DFT-r2SCAN gives a dilute Cu solute in TaC in P63/mmc an enthalpy of dissolution per Cu atom of 2.30 eV, an E_sol(Cu) at the solubility limit of 2.30 eV, a misfit volume of Cu of -0.5 Å3 and a change in heat of solution ΔH_sol on going from the elemental reference to saturation of 0.00 eV.

DFT-r2SCAN gives a dilute solid solution of copper in Ru3Rh5 in Pmm2, no. 25 an enthalpy of dissolution per Cu atom of 0.19 eV, an E_sol(Cu) at the solubility limit of 0.19 eV, a misfit volume of Cu of -1.6 Å3 and a change in heat of solution ΔH_sol on going from the elemental reference to saturation of 0.00 eV.

DFT-r2SCAN predicts that a dilute solid solution of copper in TiMoC2 in P63/mmc, no. 194 has an enthalpy of dissolution per Cu atom of 3.61 eV, an E_sol(Cu) at the solubility limit of 3.61 eV, a misfit volume of Cu of 8.7 Å3 and a change in heat of solution ΔH_sol on going from the elemental reference to saturation of 0.00 eV.